First-principles data

At the r2SCAN level, HfTi2N (space group Cmmm) shows a net magnetic moment of 0.00 μB per formula unit.

According to r2SCAN, LaFe$_4$Al$_8$ (space group I4/mmm) has a net magnetic moment of 0.00 μB per formula unit.

According to r2SCAN, In$_2$TiTeO$_8$ (space group P2) has a net magnetic moment of 0.00 μB per formula unit.

At the r2SCAN level, Sc$_2$O$_3$ (space group R$\bar{3}$c) shows a net magnetic moment of 0.00 μB per formula unit.

According to r2SCAN+rVV10, monoclinic NaSbS$_2$ has a net magnetic moment of 0.00 μB per formula unit.

According to HSEsol, chalcopyrite ZnSnP$_2$ (space group I$\bar{4}$2d) has a net magnetic moment of 0.00 μB per formula unit.

At the r2SCAN level, PrMnCoSi$_2$ (space group I$\bar{4}$m2) (remark: 4f moments left out) shows a net magnetic moment of 0.00 μB per formula unit.

At the r2SCAN level, CsZnSb (space group P6$_3$/mmc) shows a net magnetic moment of 0.00 μB per formula unit.